Calculated properties

* Ir₂ZnSn₂ intermetallic in P3̄m1, No. 164: r2SCAN meta-GGA unit cell volume 90.40 Å³, number of atoms in the cell 5, volume per atom 18.08 Å³
* CuI₂Br in P2₁/m, No. 11: GGA-PBEsol unit cell volume 247.5 Å³, number of formula units Z 2